Simulation summary

DFT-r2SCAN run on Mg₂SeS (space group P3m1, No. 156), at 300 K finished: lattice thermal conductivity κL = 19 W m-1 K-1, κ_lat without phonon-isotope scattering = 21 W m-1 K-1, lattice thermal conductivity κL for 100 nm grains = 10 W m-1 K-1, phonon thermal diffusivity = 13 mm²/s, CV = 1.52 MJ/(m³ K), heat-capacity-weighted anharmonic linewidth-to-frequency ratio in percent = 0.74
DFT-r2SCAN run on IrCa₂Si₂ (space group C2/m, No. 12) finished: Ca 3d partial density of states at the Fermi level per eV per Ca atom = 0.28, Ir 5d partial density of states at the Fermi level per eV per Ir atom = 0.36, Si 3p partial density of states at the Fermi level per eV per Si atom = 0.30
DFT-r2SCAN run on In₂Cs₃F₉ (space group P3̄m1, No. 164) finished: n(Cs 5p) per atom summed over filled states = 5.9, DOS-weighted average of E − E_VBM over occupied Cs 5p states = -4.30 eV, n(In 5s) per atom summed over filled states = 0.4, DOS-weighted average of E − E_VBM over occupied In 5s states = -4.01 eV, n(In 5p) per atom summed over filled states = 0.6, DOS-weighted average of E − E_VBM over occupied In 5p states = -2.82 eV
DFT-r2SCAN run on URb₂F₈ (space group Imm2, No. 44) (remark: has imaginary modes; without LO-TO splitting) finished: highest phonon wavenumber at q = 0 (without LO–TO splitting) = 579 cm^-1
DFT-r2SCAN run on AuRh₂La₂Si₃ (space group Amm2, No. 38) finished: n(La 5d) per atom summed over filled states = 2.2, lanthanum 5d band centre (filled states only, Fermi level at zero) = -2.76 eV, n(La 4f) per atom summed over filled states = 0.2, lanthanum 4f band centre (filled states only, Fermi level at zero) = -2.18 eV, n(Rh 4d) per atom summed over filled states = 8.3, rhodium 4d band centre (filled states only, Fermi level at zero) = -3.30 eV
HSE06 + spin-orbit coupling run on Mg₂Sr₂As₃ (space group C2/m, No. 12), p-type carriers finished: Seebeck coefficient at 300 K and a carrier concentration of 1e+18 cm⁻³ = 487 uV/K, Seebeck coefficient at 300 K and a carrier concentration of 1e+19 cm⁻³ = 292 uV/K, Seebeck coefficient at 300 K and a carrier concentration of 1e+20 cm⁻³ = 120 uV/K, Seebeck coefficient at 300 K and a carrier concentration of 1e+21 cm⁻³ = 7 uV/K
DFT-r2SCAN run on Pt₃PdGe₄ (space group Pm, No. 6) finished: Drude plasma energy ħΩ_p = 4.47 eV, rms band velocity at the Fermi level = 7.04 ×10⁵ m/s, figure of merit ρ0λ = 18.3 ×10⁻¹⁶ Ω m², minimum plasma energy ħω_p = 4.01 eV, largest principal plasma frequency = 4.85 eV, ρλ along the most favorable axis = 16.3 ×10⁻¹⁶ Ω m²
DFT-r2SCAN run on Ag₄CuIr₃S₈O₃₂ (space group P1̄, No. 2) (remark: the magnetic order is undecided) finished: maximum local magnetic moment = 0.73 Bohr magnetons, saturation magnetization = 0.04 T, absolute value of the spin polarization at EF = 95 %, lowest energy among non-FM spin configurations, referenced to FM = 0.0 meV per magnetic atom
DFT-r2SCAN run on Na₃Sb₃O₁₄As₂ (space group P2₁/c, No. 14) finished: me*[010] = 0.35 m_e, effective electron mass at 3° to the c direction = 0.36 m_e, me* (3° from a*) = 0.37 m_e
DFT-r2SCAN run on FePSe (space group P21/c) finished: energy separation between the two highest valence bands = 0.00 eV
DFT-r2SCAN run on PdPtZn (space group Cmmm) finished: interband ε2 at 0.5 eV = 41, interband ε2 at 0.75 eV = 23, interband ε2 at 1 eV = 21, interband ε2 at 1.25 eV = 20, interband ε2 at 1.5 eV = 18, interband ε2 at 2 eV = 15
anisotropic Eliashberg theory in r²SCAN run on Al₃Ga₂Ba₃ (space group P6₃/mmc, No. 194) finished: Tc within anisotropic Migdal-Eliashberg theory at the r2SCAN level = 1.9 K
DFT-PBEsol run on Zn₃CdMg₂S₆ (space group P3m1, No. 156) finished: E_form = -0.85 eV per atom
DFT-HSE06 run on ZrSe₃ (space group P2₁/m, No. 11), XPS Zr 3d5/2 signal finished: binding energy relative to the valence band maximum = 178.95 eV
r²SCAN + spin-orbit coupling run on VNaO₂F₂ (space group P2₁, No. 4), n-type conduction finished: peak relaxation-time-normalized power factor at 300 K = 30 ×10¹⁰ W/(m K² s), peak relaxation-time-normalized power factor at 600 K = 41 ×10¹⁰ W/(m K² s), peak relaxation-time-normalized power factor at 900 K = 47 ×10¹⁰ W/(m K² s)
r²SCAN+U run on PtFeMg₂O₆ (space group R3, No. 146) finished: lattice vibrational free energy at 50 K = 69 meV atom⁻¹, lattice vibrational free energy at 100 K = 68 meV atom⁻¹, lattice vibrational free energy at 200 K = 61 meV atom⁻¹, lattice vibrational free energy at 298 K = 47 meV atom⁻¹, lattice vibrational free energy at 600 K = -30 meV atom⁻¹, lattice vibrational free energy at 1000 K = -189 meV atom⁻¹
r²SCAN + spin-orbit coupling run on BaTlSeBr (space group R3̄m, No. 166) finished: spin splitting ΔEVB = 0.00 meV, spin-splitting parameter α of the valence band = 0.00 eV Å, magnitude of the conduction-band spin splitting = 0.00 meV, SOC-induced spin-splitting parameter α (conduction band) = 0.00 eV Å
r²SCAN+rVV10 run on NaPuCl4 (space group P4/mmm) finished: valence-band effective DOS at 300 K = 2e+20 per cm³, separation of the two highest valence bands in the VBM spin channel = 0.15 eV, energy separation between the spin-up and spin-down valence-band maxima = 1.65 eV
SG4 run on In₃NiCa₃Ge₂ (space group P6̄2m, No. 189) finished: computed band gap = 0.00 eV
r²SCAN with HSE06 band edges run on PdLaSbO₆ (space group P312, No. 149), Sb vacancy defect (Vac(Sb)) finished: number of unpaired electrons in the +2 charge state = 1, number of unpaired electrons in the 0 charge state = 1, number of unpaired electrons in the -1 charge state = 2, number of unpaired electrons in the -2 charge state = 1, number of unpaired electrons in the -3 charge state = 0.00
DFT-r2SCAN run on Ti₃C₂N (space group I4/mmm, No. 139) finished: intrinsic resistivity at 300 K = 14.5 μΩ·cm
DFT-r2SCAN run on Mo₃TaSe₇Te (space group Cm, No. 8) finished: density of states within about 0.4 eV of the Fermi energy = 0.346 states/eV per atom
DFT-r2SCAN run on Ni₃B (space group Pnma, No. 62) finished: maximum phonon energy = 81 meV
DFT-r2SCAN run on Pd₄TiSc (space group Cmcm, No. 63) finished: mean atoms-in-molecules (AIM) charge on Sc = 1.63 e, mean atoms-in-molecules (AIM) charge on Ti = 1.50 e, mean atoms-in-molecules (AIM) charge on Pd = -0.78 e